DFT results

With PBEsol, at the ground state's structure, we obtain for AlLaSr₂O₅ (Fmmm, orthorhombic) an estimated energy of the trivalent cerium 5d state below the bottom of the conduction band of 0.50 eV. With r2SCAN+U, at the ground state's structure, we obtain for CaSrBN₂Cl (R3m, rhombohedral) an estimated energy of the trivalent cerium 5d state below the bottom of the conduction band of 0.59 eV.